Computed values

formula, symmetry, theory, remark, result
Y3P2Te, P-3m1, r²SCAN, -, total spin moment per formula unit 0.00 μB
MoPt2Se4Te2, C2/m, optPBE-vdW, another spin order may be lower, magnetic moment 2.27 μB per formula unit
cubic HfRu₂Si, Fm3̄m, r2SCAN+rVV10, -, magnetic moment 0.00 μB/formula unit
cubic AlCl₆Cs₃, Fm3̄m, HSE06, -, magnetic moment 0.00 μB/formula unit
orthorhombic BeO₉Si₄, Aem2, r²SCAN, -, total magnetic moment per formula unit 0.00 μ_B
rhombohedral iron(II) carbodiimide, R3̄m, r²SCAN, -, total spin moment 0.00 μB/formula unit
FeTaO2Te2, P2/m, LAK, -, net magnetic moment 0.00 μB/formula unit
tetragonal CdF₈Li₂Np, I4̄, r2SCAN+U, -, total magnetic moment per formula unit 3.0 μ_B
Cs2Rb2Co2O5, C2/c, PBE+U, -, total spin moment 0.00 μB per formula unit
tetragonal AsCuSiZr, P4/nmm, r²SCAN, -, net magnetic moment 0.00 μB/formula unit
cubic CaPd₂Sr, Fm3̄m, r²SCAN, -, net moment 0.00 μB/formula unit
tetragonal Al₄Am₂CoGe₂, I4/mmm, r²SCAN, -, total spin moment per formula unit 0.00 μB